Computed values

1. Cs$_3$O$_5$Os in Cmcm, 189Os Mössbauer effect: DFT (r2SCAN) isomer shift against a source of ¹⁸⁹Ir (Os) -2.21 mm/s